First-principles data

Ag2FeY8 in C2/m | r2SCAN | E_f: -0.05 eV atom⁻¹
Ni2Pd9Se in P4/mmm | SOGGA11 (remark: doubtful: it includes the strain energy of another functional's geometry) | E_f: 0.01 eV atom⁻¹
Cs3SbBr7 in P4/mbm | r2SCAN+rVV10 | energy above hull (E_hull): 60 meV/atom | atomization energy per atom: 2.81 eV atom⁻¹ | density: 4.18 g/cm³ | spin-orbit-corrected formation energy per atom: -1.395 eV atom⁻¹
In3CdZr2 in Cmmm | r2SCAN | density: 8.10 g/cm³ | energy relative to competing phases: -9 meV/atom | atomization energy per atom: 3.66 eV atom⁻¹ | D(E_F): 0.39 per eV per atom
Mg2Ag3O3 in R-3m | r2SCAN | shear modulus G: 58 GPa | Young's modulus of elasticity: 153 GPa
SnAu2Sb in P4/mmm, uniaxial strain ε = +1.6% along [110] | r2SCAN | D(E) averaged from about 0.2 eV below to about 0.2 eV above E_F: 0.434 states/eV per atom | Fermi velocity averaged over the Fermi surface: 11.67 10⁵ m/s | strain energy per atom: 2.847 meV/atom | longitudinal stress in uniaxial tension (+) or compression (−): 2.365 GPa
Ba2BO3Cl in P-3m1 | r2SCAN | calculated smallest valence-to-conduction band separation at the same k-point: 3.88 eV
amorphous Zr57Sc35Sr8 oxide | r2SCAN+rVV10 (remark: a learned potential made the glass) | average O Born effective charge Z*: -2.53 e | average Sc Born effective charge Z*: 3.79 e | average Sr Born effective charge Z*: 2.65 e | average Zr Born effective charge Z*: 5.04 e
LiGa(NH2)4 in P21 | r2SCAN+rVV10 | occupation n_4s per Ga atom: 0.8 | Ga 4s-band center vs. VBM (occupied states): -7.24 eV | occupation n_4p per Ga atom: 1.0 | Ga 4p-band center vs. VBM (occupied states): -3.06 eV | occupation n_2p per N atom: 4.4 | N 2p-band center vs. VBM (occupied states): -3.20 eV
MnOCl in P21/m | r2SCAN+U+rVV10 | E_f: -1.68 eV atom⁻¹
RhCa3 in Pnma | r2SCAN | shear modulus G: 16.9 GPa | Young's modulus of elasticity: 43.2 GPa | ν: 0.28 | density: 3.13 g/cm³ | B: 31.1 GPa | universal elastic anisotropy index: 0.44
Sn2HfSiO8 in I-4m2 | RS-DDH | calculated E_g^dir: 4.883 eV
C17H17NO in P21 | r2SCAN+rVV10 | Pugh ratio (K/G): 2.71 | speed of longitudinal sound waves: 3.79 km/s | transverse speed of sound: 1.88 km/s | mean sound velocity v_m: 2.11 km/s | T_Debye: 303 K | amorphous limit of the lattice thermal conductivity: 0.97 W m-1 K-1
CsTl3Te2 in Immm | r2SCAN+rVV10 | Te 5s-band center vs. VBM (occupied states): -10.61 eV | occupation n_5p per Te atom: 4.5 | Te 5p-band center vs. VBM (occupied states): -1.87 eV
PdCuSc2 in Fm-3m, on the lattice of PdCuAl2 | vdW-DF2 (remark: without LO-TO splitting) | ω_max(Γ): 293 cm-1
Rb2NiRh3F12 in R-3m | r2SCAN+U | magnitude of C_Q(Ni): 2.73 MHz | highest nuclear quadrupole resonance frequency of nickel: 1.37 MHz | V_zz at the Rh nucleus: 3.77 ×10²¹ V/m² | (V_xx − V_yy)/V_zz at the Rh site: 0.64
ZrMgS2 in P6_3/mmc, at the lattice parameters of MgZrSe2 | GW (G₀W₀@r2SCAN) | calculated band gap: 0.80 eV
Si5O25P6 in R-3, O–P antisite pair, charge: 0 | r2SCAN (remark: ends as another defect, in which an exchanged atom lies far from the site that it was given) | formation energy of a close antisite pair: 13.03 eV
Ag2Lu in P6/mmm | r2SCAN | E_f: -0.21 eV atom⁻¹
Re3TlSe4Cl2 in P-1, V(Re), Wyckoff 2i, x = 0.28, y = 0.42, z = 0.02, growth conditions giving the defect its lowest formation energy | r2SCAN+rVV10 with HSE06 band edges | energy of formation for net charge -1 with the electron chemical potential at the VBM: 3.77 eV | energy of formation for net charge -2 with the electron chemical potential at the VBM: 5.37 eV | energy of formation for net charge -3 with the electron chemical potential at the VBM: 7.49 eV
Bi2Mn3Sr2O2 in I4/mmm | r2SCAN | largest sphere-integrated spin magnetic moment: 4.13 Bohr magnetons
RhH2F6 in C2/c | HSE06 | calculated band gap: 2.50 eV
ZnO, Li(Zn)-Si(Zn) complex | HSE06 | defect magnetic moment μ in the q = +1 state: 0 Bohr magnetons
BaGeTeO6 in P-6c2, 600 K | r2SCAN | κ_lat: 4.7 W m-1 K-1 | phonon thermal conductivity of the isotopically pure crystal: 4.8 W m-1 K-1 | lattice thermal conductivity κ_L for 100 nm grains: 3.6 W m-1 K-1 | lattice contribution to the thermal diffusivity: 1.8 mm²/s | C_V: 2.58 MJ/(m³ K) | heat-capacity-weighted anharmonic linewidth-to-frequency ratio in percent: 2.4